DFT results

Task: estimate the PET-MAD-S 1.6+D3(BJ) (machine-learned potential) result for AlB7N6P2 (space group Cm, no. 8).
Answer: unit cell volume 348.4 Å³ and number of atoms in the cell 32

Task: estimate the r²SCAN result for LuMn2Si2 (space group I4/mmm, no. 139).
Answer: unit cell volume 152.0 Å³, number of atoms in the cell 10 and volume per atom 15.20 Å³

Task: estimate the BEEF-vdW result for CuP2 (space group P21/c, no. 14).
Answer: unit cell volume (Z = 4) 199.3 Å³

Q: What does TM give for A15 V3Ge (space group Pm-3n, no. 223)?
A: The unit cell volume is 105.5 Å³ and the number of atoms in the cell is 8.

Q: What does r²SCAN give for Ru2Al2Si (space group I4/mmm, no. 139)?
A: The unit cell volume (Z = 2) is 131.0 Å³.

Q: What does r²SCAN give for YCoSn2 (space group Cmcm, no. 63)?
A: The unit cell volume (Z = 4) is 332.2 Å³.

Q: What does r2SCAN+U give for Rb2Fe2O3 (space group Cm)?
A: The unit cell volume is 298.9 Å³ and the number of formula units Z is 2.

Q: What does r²SCAN give for Sc2V4Cu3C3 (space group C2/c)?
A: The unit cell volume is 590.9 Å³ and the number of formula units Z is 4.

Q: What does MS2 give for pyrite-type OsTe2?
A: The unit cell volume is 259.0 Å³ and the number of atoms in the cell is 12.

Q: What does PBE+D3(BJ) give for Ti2Sn3Se10 (space group C2/m, no. 12)?
A: The unit cell volume (30 atoms) is 709.6 Å³ and the volume per atom is 23.65 Å³.

Q: What does HSE06+D3(BJ) give for AgRhF4 (space group Cmmm)?
A: The unit cell volume is 177.6 Å³ and the number of atoms in the cell is 12.

Task: estimate the GGA-PBEsol result for ZrTi (space group Pm-3m, no. 221).
Answer: unit cell volume (2 atoms) 38.48 Å³